Simulation summary

| Crystal | Symmetry | Method | Result |
|---|---|---|---|
| CsIBr2 | P63/mmc | DFT (PBEsol) | unit cell volume (Z = 2) 473.0 Å³; volume per atom 59.13 Å³ |
| HfTa3V4 | Cmmm | DFT (PBEsol) | conventional cell volume (Z = 2) 252.7 Å³; volume per atom 15.79 Å³ |
| BaPbTiSnO6 | Pm | optB86b-vdW+U | conventional cell volume 135.3 Å³; number of atoms in the cell 10 |
| Nd63Hf | Fm-3m | r2SCAN meta-GGA | volume of the conventional unit cell 9001 Å³; number of atoms in the cell 256 |